| Compound | Symmetry | Case | Method | Result |
|---|---|---|---|---|
| V6Si5 | Ibam, No. 72 | Si 2p core-level photoemission, reference: silicon, in space group 227 | r²SCAN | core-electron binding energy (CEBE) measured from the Fermi level 98.65 eV; ΔBE -0.14 eV; initial-state contribution to the binding energy shift 0.08 eV; final-state contribution to the core-level shift -0.21 eV |
| Sb3Se2 | C2/m, No. 12 | - | HSE | theoretical E_g (direct) 0.57 eV |